First-principles data

Crystal	Symmetry	Case	Functional	Remark	Result
amorphous Al63Si32Ti5 oxide	-	-	r²SCAN+rVV10	a learned potential made the glass	mean Born charge (Al) 2.77 e; mean Born charge (O) -1.77 e; mean Born charge (Si) 3.23 e; mean Born charge (Ti) 3.91 e
SrAl2Sb2O7	#155	Te atom occupying a Sb lattice site	r²SCAN with HSE06 band edges	-	unpaired electrons (charge +1) 0.00; unpaired electrons (charge 0) 1; unpaired electrons (charge -1) 0.00; unpaired electrons (charge -2) 1; unpaired electrons (charge -3) 0.00
Cs2SrCd2S4	C2/m	-	r²SCAN+rVV10	-	field gradient Vzz (Cs) -3.23 ×10²¹ V/m²; field gradient's asymmetry (Cs) 0.36; quadrupole coupling size (Cs) 0.268 MHz; highest NQR line (Cs) 0.057 MHz; field gradient Vzz (Sr) 7.60 ×10²¹ V/m²; field gradient's asymmetry (Sr) 0.21
La2Rh4AuGe3	#115	-	r²SCAN	-	width of hyperbolic range 0.00 eV; mean interband ε2 from 800 to 2500 nm 38